Simulation summary

When the (001) Mo2IrNiGe2 surface (P-4m2) (18.9 Å thick film) is calculated with HSE06 hybrid DFT (remark: doubtful: it includes the strain energy of another functional's geometry), the surface energy is 1.3 J/m2. We ran HSE06 hybrid DFT on BaCo2V2O8 (I41/acd) and found that its largest sphere-integrated Co moment magnitude is 2.61 μ_B. We ran BEEF-vdW on MgHgZn2Se4 (P3m1) and found that its compression modulus is 46 GPa. When LiNiTc2O8 (P-3m1) is calculated with r2SCAN+U, the minimum Tc–O interatomic distance is 1.69 Å, the minimum Ni–O interatomic distance is 2.08 Å and the minimum Li–O interatomic distance is 2.11 Å. We ran r2SCAN+U on CaInCr2O8 (I-4m2) and found that its Vzz at the Ca nucleus is 2.64 ×10²¹ V/m², its Ca quadrupolar asymmetry parameter ηQ is 0.00, its abs(CQ) for Ca is 2.61 MHz, its highest-frequency Ca NQR line is 0.559 MHz, its Vzz at the In nucleus is -4.46 ×10²¹ V/m² and its In quadrupolar asymmetry parameter ηQ is 0.00. When Rb3PuBr6 (P2_1/c) is calculated with r2SCAN+U, the formation enthalpy is -2.0 eV atom⁻¹. When Ni2TiSn (Fm-3m) is calculated with r2SCAN meta-GGA, the absorption cross section per particle volume (C_abs/V) for a small sphere immersed in water, 400 to 700 nm is 7.9 μm²/μm³ and the absorption cross section per particle volume (C_abs/V) for a small sphere immersed in water, 700 to 1350 nm is 6.5 μm²/μm³. We ran r2SCAN+rVV10 on Tl2BiScS4 (P2/m) and found that its Tl 6s electron count per atom (filled states) is 1.9, its occupied Tl 6s band centre relative to the VBM is -4.74 eV, its Tl 6p electron count per atom (filled states) is 1.0, its Bi 6s electron count per atom (filled states) is 2.0, its occupied Bi 6s band centre relative to the VBM is -10.19 eV and its Bi 6p electron count per atom (filled states) is 2.1. When BiScO3 (R3c) (at 300 K) is calculated with r2SCAN meta-GGA, the a-axis lattice thermal conductivity of a single 100 nm grain is 2.4 W m⁻¹ K⁻¹, the intragranular κ_lat along the b axis (grain size 100 nm) is 2.4 W m⁻¹ K⁻¹ and the intragrain lattice thermal conductivity along c for a grain size of 100 nm is 2.3 W m⁻¹ K⁻¹. When GaMoSbO6 (P42nm) is calculated with r2SCAN meta-GGA, the theoretical density is 6.42 g/cm3. When RbTl(SO4)2 (R32) is calculated with r2SCAN meta-GGA, the Vzz at the Rb nucleus is 4.33 ×10²¹ V/m², the Rb quadrupolar asymmetry parameter ηQ is 0.00, the abs(CQ) for Rb is 14.0 MHz, the highest-frequency Rb NQR line is 6.99 MHz, the Vzz at the Tl nucleus is -11.6 ×10²¹ V/m² and the Tl quadrupolar asymmetry parameter ηQ is 0.00. We ran TASK on CsNa2AsO4 (I-42m) and found that its electron effective mass m* is 0.61 m_0. When β-Sn (I4_1/amd) is calculated with r2SCAN meta-GGA, the superconducting critical temperature Tc at μ* = 0.10 is 4.3 K and the superconducting critical temperature Tc at μ* = 0.16 is 2.5 K. We ran r2SCAN meta-GGA on Pd5Si (Cm) and found that its ħω_p (intraband, unscreened) is 5.43 eV, its lowest unscreened intraband plasma energy over electric-field directions is 4.86 eV, its −Re(ε)/Im(ε) at a wavelength of 633 nm is 0.44, its percentage of solar radiation absorbed by an opaque slab is 36 %, its light transmittance τv of a 10 nm layer is 28 % and its width of the hyperbolic region is 0.00 eV. We ran r2SCAN with HSE06 band edges on a S vacancy in AgCuHgGeS4 (I-4) (remark: further charges may be stable) and found that its charge-state transition level (-/0) referenced to the VBM is 1.02 eV and its charge-state transition level (-/0) under the CBM is 0.02 eV. We ran r2SCAN meta-GGA on CaMoN2 (P63/mmc) and found that its theoretical density is 6.067 g/cm3, its avg. NN distance rNN is 2.199 Å, its length of lattice vector a is 3.019 Å, its lattice parameter c is 11.37 Å and its mean Ca-site bond distance (CN = 6) is 2.362 Å.